Compound  Space group  Theory  Unit cell volume [Å³]  Number of formula units Z
CsPaS3  #221  r²SCAN+rVV10  146.1  1
LiYS2  #123  DFT-PBEsol  78.60  1